First-principles data

Calculations on a missing Al atom (v_Al) in InAlP2 [I-42d] with r2SCAN with HSE06 band edges yield a unpaired electrons (charge +3) of 0.00, a unpaired electrons (charge +1) of 0.00, a unpaired electrons (charge -1) of 0.00, a unpaired electrons (charge -2) of 1 and a unpaired electrons (charge -3) of 0.00.
Calculations on Ag in an interstitial position (Ag_i) in monoclinic Ga2O3 with r2SCAN with HSE06 band edges yield a unpaired electrons (charge +3) of 0.00, a unpaired electrons (charge +2) of 1 and a unpaired electrons (charge +1) of 0.00.
With r2SCAN+rVV10 with HSE06 band edges, we obtain for a Mn dopant on a Mo site (Mn_Mo) in molybdenite (MoS2) [P6_3/mmc] a unpaired electrons (charge +1) of 0.00, a unpaired electrons (charge 0) of 1, a unpaired electrons (charge -1) of 2 and a unpaired electrons (charge -2) of 3.
With r2SCAN with HSE06 band edges, we obtain for Ti on Ta's site in Ba2LaTaO6 [P21/c] (remark: further charges may be stable) a unpaired electrons (charge -1) of 0.00 and a unpaired electrons (charge -2) of 1.
With r2SCAN+rVV10 with HSE06 band edges, we obtain for a missing Bi atom (v_Bi) in Na3Bi [P-3c1] (remark: further charges may be stable) a unpaired electrons (charge +2) of 1.
With r2SCAN with HSE06 band edges, we obtain for a Fe dopant on a Si site (Fe_Si) in 4H-SiC [P6_3mc] (2b position, fractional coordinates 1/3, 2/3, 0.25) a unpaired electrons (charge +2) of 2, a unpaired electrons (charge 0) of 0.00, a unpaired electrons (charge -1) of 5 and a unpaired electrons (charge -2) of 4.
With r2SCAN+rVV10 with HSE06 band edges, we obtain for a missing F atom (v_F) in RhSF [P3m1] (remark: further charges may be stable) a unpaired electrons (charge 0) of 1 and a unpaired electrons (charge -1) of 0.00.
Calculations on N on O's site in Ca2SnO4 [Imma] (site 8h at 0 0.04 0.25) with r2SCAN with HSE06 band edges yield a unpaired electrons (charge 0) of 1 and a unpaired electrons (charge -1) of 0.00.
With r2SCAN+rVV10 with HSE06 band edges, we obtain for a missing Se atom (v_Se) in Ge2SeS [Pmc2_1] a unpaired electrons (charge +2) of 0.00, a unpaired electrons (charge +1) of 1 and a unpaired electrons (charge 0) of 0.00.
With r2SCAN with HSE06 band edges, we obtain for O vacancy in BaSr2O3 [P-3m1] (site 2d at 1/3 2/3 0.82) (remark: further charges may be stable) a unpaired electrons (charge +2) of 0.00, a unpaired electrons (charge +1) of 1 and a unpaired electrons (charge 0) of 0.00.
Calculations on Cl on O's site in wolframite-type MgWO4 [P2/c] (site 4g at 0.28 0.39 0.06) with r2SCAN with HSE06 band edges (remark: further charges may be stable) yield a unpaired electrons (charge +1) of 0.00 and a unpaired electrons (charge 0) of 1.
Calculations on O on As's site in Ca3AsN [Pnma] with r2SCAN with HSE06 band edges yield a unpaired electrons (charge +1) of 0.00, a unpaired electrons (charge 0) of 1 and a unpaired electrons (charge -1) of 0.00.
Calculations on Sb on the Se site (Sb_Se) in Cu3SbSe3 [Pnma] (4c position, (x, y, z) = (0.01, 0.25, 0.36)) with r2SCAN with HSE06 band edges yield a unpaired electrons (charge 0) of 1 and a unpaired electrons (charge -1) of 0.00.
With r2SCAN with HSE06 band edges, we obtain for Se on the Si site (Se_Si) in Cu2SiSe3 [Cc] a unpaired electrons (charge 0) of 0.00, a unpaired electrons (charge -1) of 1 and a unpaired electrons (charge -2) of 0.00.
Calculations on P on the Ga site (P_Ga) in Ga3AlP4 [P-43m] with r2SCAN with HSE06 band edges yield a unpaired electrons (charge +2) of 0.00, a unpaired electrons (charge +1) of 1, a unpaired electrons (charge 0) of 0.00 and a unpaired electrons (charge -1) of 1.
Calculations on a missing Se atom (v_Se) in CuZn2AlSe4 [I-42m] with r2SCAN with HSE06 band edges yield a unpaired electrons (charge +2) of 0.00, a unpaired electrons (charge 0) of 0.00, a unpaired electrons (charge -1) of 1 and a unpaired electrons (charge -2) of 0.00.
With r2SCAN with HSE06 band edges, we obtain for a missing Zn atom (v_Zn) in ZnAl2O4 spinel a unpaired electrons (charge -1) of 1 and a unpaired electrons (charge -2) of 0.00.
Calculations on a Pd dopant on a Ta site (Pd_Ta) in B-Ta2O5 with r2SCAN with HSE06 band edges yield a unpaired electrons (charge -4) of 1.
Calculations on a missing Zn atom (v_Zn) in Zn2SeS [P3m1] (Wyckoff site 1a, x = 0, y = 0, z = 0) with r2SCAN with HSE06 band edges yield a unpaired electrons (charge -1) of 1 and a unpaired electrons (charge -2) of 0.00.
Calculations on the B self-interstitial (B_i) in alpha-rhombohedral B with r2SCAN with HSE06 band edges (remark: further charges may be stable) yield a unpaired electrons (charge +1) of 0.00.
Calculations on an O dopant on a Br site (O_Br) in IrTe6Br3 [R-3c] with r2SCAN+rVV10 with HSE06 band edges (remark: further charges may be stable) yield a unpaired electrons (charge 0) of 1 and a unpaired electrons (charge -1) of 0.00.
With r2SCAN+rVV10 with HSE06 band edges, we obtain for a missing As atom (v_As) in ZnInGeAs3 [Cm] (Wyckoff site 2a, x = 0.51, y = 0, z = 0.23) (remark: further charges may be stable) a unpaired electrons (charge +1) of 0.00 and a unpaired electrons (charge 0) of 1.
With r2SCAN with HSE06 band edges, we obtain for Os on the Mg site (Os_Mg) in LiMg4Os2H13 [P6_3/mmc] (site multiplicity 4, Wyckoff letter e, coordinates 0 0 0.15) (remark: further charges may be stable) a unpaired electrons (charge -4) of 0.00.
Calculations on N on the O site (N_O) in Zr3O3N2 [Cmcm] (4c position, (x, y, z) = (0, 0.75, 0.25)) with r2SCAN with HSE06 band edges (remark: further charges may be stable) yield a unpaired electrons (charge 0) of 1 and a unpaired electrons (charge -1) of 0.00.
Calculations on a F dopant on an O site (F_O) in polar orthorhombic ZrO2 (Wyckoff site 4a, x = 0.13, y = 0.43, z = 0.36) with r2SCAN with HSE06 band edges (remark: further charges may be stable) yield a unpaired electrons (charge +1) of 0.00 and a unpaired electrons (charge 0) of 1.
Calculations on a missing In atom (v_In) in InAsS3 [Cmc2_1] with r2SCAN+rVV10 with HSE06 band edges (remark: further charges may be stable) yield a unpaired electrons (charge +2) of 1 and a unpaired electrons (charge -3) of 0.00.
Calculations on a Mg dopant on a Ga site (Mg_Ga) in GaAl7O12 [R-3] with r2SCAN with HSE06 band edges (remark: further charges may be stable) yield a unpaired electrons (charge 0) of 1 and a unpaired electrons (charge -1) of 0.00.
With r2SCAN with HSE06 band edges, we obtain for a substitutional Ta atom (Ta_Ge) in Ge (remark: further charges may be stable) a unpaired electrons (charge +1) of 0.00, a unpaired electrons (charge 0) of 1 and a unpaired electrons (charge -1) of 2.
Calculations on a missing N atom (v_N) in Ca5Si2N6 [C2/m] (Wyckoff site 4i, x = 0.36, y = 0, z = 0.07) with r2SCAN with HSE06 band edges (remark: further charges may be stable) yield a unpaired electrons (charge +3) of 0.00, a unpaired electrons (charge +2) of 1, a unpaired electrons (charge +1) of 0.00 and a unpaired electrons (charge -1) of 0.00.
Calculations on a F dopant on a Se site (F_Se) in TeSe5 [C2] (4c position, (x, y, z) = (0.11, 0.62, 0.82)) with r2SCAN+rVV10 with HSE06 band edges yield a unpaired electrons (charge +1) of 0.00, a unpaired electrons (charge 0) of 1 and a unpaired electrons (charge -1) of 0.00.
Calculations on a Br dopant on a Se site (Br_Se) in AgInP2Se6 [P-31c] with r2SCAN+rVV10 with HSE06 band edges yield a unpaired electrons (charge +1) of 0.00, a unpaired electrons (charge 0) of 1 and a unpaired electrons (charge -1) of 0.00.
Calculations on Sr vacancy in SrAs2O6 [P-31m] with r2SCAN with HSE06 band edges (remark: further charges may be stable) yield a unpaired electrons (charge +4) of 0.00, a unpaired electrons (charge +3) of 1 and a unpaired electrons (charge -2) of 0.00.